Compound & Symmetry & Case & Method & Remark & Result \\
\hline
non-crystalline O0.6Al0.4 & - & C_{O} defect, mean over sites & HSE06 & this method missed its lab check; a learned potential made the glass & vertical charge transition level above the VBM, charge -2 to -1 2.80 eV; vertical trap depth below the conduction band edge for q = -2 → -1 2.66 eV \\
monoclinic ordered ZnS0.8Se0.2 & Cm, monoclinic & - & SevenNet-0 (machine-learned potential) & - & softest optical mode frequency at q = 0 (negative if unstable) 72.83 cm-1 \\
orthorhombic Fe3Co3Pt2 & Fmmm, orthorhombic & -2.25% biaxial strain in the (010) plane & SevenNet-l3i5 (machine-learned potential) & - & average volume per atom 12 Å³/atom \\
trigonal KBa2BiI2 & P-3m1, trigonal & - & r2SCAN+rVV10 & - & formation energy per atom -1.6 eV atom⁻¹ \\
monoclinic Rb2CdThSe4 & P2/m, monoclinic & - & r2SCAN+rVV10 shifted to the HSE06 gap & - & refractive index at 589 nm for light polarized nearly perpendicular to the ab plane 2.40; n (λ = 589 nm, E at 5° to a) 2.60; index of refraction for b-polarized light (589 nm) 2.62 \\
monoclinic Ca3LaTi4O12 & Pm, monoclinic & Hf_{Ti} defect (site 2 of 2), 1 in 8 & PBEsol & doubtful: two programs disagree under PBEsol & energy of substitution -0.4 eV \\
cubic Tl4CdU3O12 & Im-3m, cubic & - & r2SCAN + SOC & - & SOC-induced split-off energy of the valence band 0.087 eV; magnitude of the valence-band spin splitting 0.00 meV; α (VB spin splitting) 0.00 eV Å; conduction-band spin splitting 0.00 meV; spin-splitting coefficient α for conduction electrons 0.00 eV Å \\
tetragonal La2Pt4Zn3Ga & P-4m2, tetragonal & - & r2SCAN & - & per-atom electron population of the occupied Zn(3d) states 9.9; centre of gravity of the occupied Zn 3d states with respect to the Fermi energy -7.42 eV; per-atom electron population of the occupied Ga(4s) states 1.3; centre of gravity of the occupied Ga 4s states with respect to the Fermi energy -6.67 eV; per-atom electron population of the occupied Ga(4p) states 2.3; centre of gravity of the occupied Ga 4p states with respect to the Fermi energy -3.41 eV \\
tetragonal LaNiCuSn2 & P4/nmm, tetragonal & - & r2SCAN & - & absolute value of eQV_zz/h at the nickel nucleus 1.88 MHz; highest Ni NQR frequency 0.941 MHz; principal EFG component Vzz at the Cu site -0.14 ×10²¹ V/m²; ηQ(Cu) 0.00; absolute value of eQV_zz/h at the copper nucleus 0.747 MHz; highest Cu NQR frequency 0.374 MHz \\
orthorhombic InHfF5 & Immm, orthorhombic & - & r2SCAN+rVV10 & - & average volume per atom 16 Å³/atom \\
PdPtB & Pmn21 & - & r2SCAN & - & C44 109 GPa; C55 46.9 GPa; C66 55.8 GPa \\
orthorhombic Ti2Ni3 & Cmcm, orthorhombic & - & LDA & doubtful: it includes the strain energy of another functional's geometry & formation energy per atom -0.5 eV atom⁻¹ \\